* AuCl₃Co (R3̄c): HSE06 hybrid DFT calculated band gap 3.1 eV
* δ-AlHO₂ (Pmn2₁), +3% biaxial strain parallel to (001), zero out-of-plane strain: PBE+D3(BJ) calculated band gap 5.1 eV